compound & symmetry & theory & real part of the dielectric constant at a wavelength of 633 nm & absorptive part ε2 of the complex permittivity for 633 nm light \\
\hline
tetragonal LiBa2Pd4Bi3 & P-4m2, tetragonal & r²SCAN+rVV10 & -1.7 & 10 \\
orthorhombic Ti3WIr2 & Cmmm, orthorhombic & r2SCAN & 3.8 & 42 \\
tetragonal Mg6AlSn & P4/mmm, tetragonal & r2SCAN & -24 & 31 \\
tetragonal Rh4Zn2AlSn & P4/mmm, tetragonal & r2SCAN & 3.1 & 19 \\